crystal	symmetry	theory	electron effective mass [electron masses]
HfS2	P4_2/nmc, tetragonal	PBEsol	0.44
Ba2GaAgO4	P4/mmm, tetragonal	LMBJ	0.39